{"formula": "GdGaO3", "sg": "Pnma", "case": "(001) surface, ending in O over 2 O and Gd", "xc": "r2SCAN", "surface energy γ [J/m^2]": 1.51}
{"formula": "V-Fe compound VFe", "sg": "I4/mcm", "case": "(001) slab", "xc": "PBEsol", "surface energy γ [J/m^2]": 2.58}
{"formula": "tungsten rhenium cobalt boride (WReCoB2)", "sg": "Imm2", "case": "(013) slab, spin polarisation off", "xc": "r2SCAN", "surface energy γ [J/m^2]": 3.43}
{"formula": "Ga3AlAs4", "sg": "P3m1", "case": "(11-20) surface", "xc": "r2SCAN+rVV10", "surface energy γ [J/m^2]": 0.80}
{"formula": "ScNb4C4H", "sg": "I4/m", "case": "(001) surface", "xc": "r2SCAN", "surface energy γ [J/m^2]": 1.71}
{"formula": "CdSe", "sg": "P3221", "case": "(10-12) surface", "xc": "r2SCAN+rVV10", "remark": "perhaps lowered by a distortion", "surface energy γ [J/m^2]": 0.44}
{"formula": "Zr3RhCo2Ga3", "sg": "P-62m", "case": "(10-10) surface, 18.0 Å film", "xc": "HSE06", "remark": "doubtful: it includes the strain energy of another functional's geometry", "surface energy γ [J/m^2]": 2.26}
{"formula": "LaMg5Sb9Se9S11", "sg": "Cm", "case": "(10-1) surface", "xc": "r2SCAN", "surface energy γ [J/m^2]": 0.14}
{"formula": "Y-Ga compound YGa6", "sg": "P4/nbm", "case": "(101) slab, d_slab = 4.6 Å", "xc": "PET-OMAD-S (machine-learned potential)", "surface energy γ [J/m^2]": 0.87}
{"formula": "CdIn4P4Se", "sg": "R3m", "case": "(11-20) surface", "xc": "r2SCAN+rVV10", "surface energy γ [J/m^2]": 0.77}
{"formula": "Pr-Ni-Sn compound Pr2Ni2Sn", "sg": "Immm", "case": "(101) slab, terminated by a half layer of Ni over Pr", "xc": "r2SCAN", "surface energy γ [J/m^2]": 1.15}
{"formula": "niobium molybdenum nitride (NbMoN)", "sg": "P4/nmm", "case": "(100) slab, d_slab = 6.1 Å", "xc": "r2SCAN", "surface energy γ [J/m^2]": 3.19}
{"formula": "scandium magnesium titanium boride (Sc8MgTi9B36)", "sg": "R-3m", "case": "(0001) slab", "xc": "r2SCAN", "surface energy γ [J/m^2]": 3.27}
{"formula": "scandium gallium nitride (Sc3GaN2)", "sg": "P63/mmc", "case": "(10-11) slab", "xc": "r2SCAN+rVV10", "surface energy γ [J/m^2]": 1.78}
{"formula": "Pb2SeS(10-14) surface", "sg": "R-3m", "xc": "r2SCAN+rVV10", "surface energy γ [J/m^2]": 0.38}
{"formula": "tetragonal Pt2Si(213) surface", "xc": "r2SCAN", "surface energy γ [J/m^2]": 1.52}
{"formula": "Pb3GeO5", "sg": "P21", "case": "(100) surface", "xc": "r2SCAN+rVV10", "surface energy γ [J/m^2]": 0.58}
{"formula": "rock-salt ThGe(100) surface", "xc": "PBEsol", "surface energy γ [J/m^2]": 1.01}
{"formula": "tantalum niobium oxide (Ta9NbO25)", "sg": "I-4", "case": "(100) slab, terminated by a half layer of O over TaO", "xc": "r2SCAN", "surface energy γ [J/m^2]": 1.15}
{"formula": "CaGa2SiN4", "sg": "I-42m", "case": "(100) surface, 4.9 Å film", "xc": "r2SCAN", "surface energy γ [J/m^2]": 2.11}
{"formula": "Ti2Se3", "sg": "R-3", "case": "(10-10) surface, ending in Ti2Se3 over Ti2Se3", "xc": "r2SCAN", "surface energy γ [J/m^2]": 0.70}
{"formula": "Li-Ti-Pd compound LiTiPd6", "sg": "Fm-3m", "case": "(111) slab", "xc": "r2SCAN", "surface energy γ [J/m^2]": 1.52}
{"formula": "gallium tin oxide (Ga2Sn2O7)", "sg": "I4/m", "case": "(110) slab", "xc": "r2SCAN", "surface energy γ [J/m^2]": 0.94}
{"formula": "titanium tantalum germanide (Ti2TaGe2)", "sg": "P4/mbm", "case": "(211) slab", "xc": "r2SCAN", "surface energy γ [J/m^2]": 1.94}
{"formula": "NiTaO4", "sg": "I41md", "case": "(310) surface", "xc": "r2SCAN", "remark": "may be polar", "surface energy γ [J/m^2]": 1.12}
{"formula": "Zn8Be8Ge15WN32", "sg": "P-4", "case": "(112) surface", "xc": "r2SCAN", "surface energy γ [J/m^2]": 2.04}
{"formula": "SnGeSSe(100) surface", "sg": "Pmmn", "case": "d_slab = 6.0 Å", "xc": "PBEsol", "surface energy γ [J/m^2]": 0.58}
{"formula": "Sc3Zn4Al2", "sg": "C2/m", "case": "(001) surface, 7.3 Å film", "xc": "N12", "remark": "doubtful: it includes the strain energy of another functional's geometry", "surface energy γ [J/m^2]": 1.42}
{"formula": "praseodymium cobalt iodide (Pr2Co2I)", "sg": "P63/mmc", "case": "(10-11) slab, terminated by Pr over Co, Co, Pr and I", "xc": "r2SCAN+rVV10", "surface energy γ [J/m^2]": 1.21}
{"formula": "clinopyroxene MgGeO3", "sg": "C2/c", "case": "(110) surface", "xc": "r2SCAN+rVV10", "surface energy γ [J/m^2]": 1.19}
{"formula": "CuSbAs2(211) surface", "sg": "I-42d", "xc": "r2SCAN+rVV10", "surface energy γ [J/m^2]": 0.66}
{"formula": "indium aluminum antimonide (InAlSb2)", "sg": "I-42d", "case": "(116) slab", "xc": "r2SCAN+rVV10", "surface energy γ [J/m^2]": 0.74}